First-principles data

## tetragonal Ba2SnPbO6 (P4/mmm)
DFT-PBEsol results
volume of the conventional unit cell: 148.4 Å³
number of formula units Z: 1

## triclinic sodium tetratungstate (Na2W4O13) (P-1)
r²SCAN+rVV10 results
volume of the conventional unit cell (19 atoms): 256.7 Å³
volume per atom: 13.51 Å³